First-principles data

According to DFT (PBEsol), GeO2 [I41/amd] has a cell volume (Z = 4) of 126.3 Å³.